Calculated properties

Q: What does r2SCAN give for Li5 O5 Sb1 (C2/m)?
A: The harmonic average of the effective mass of holes over crystal directions is 1.380 m_0.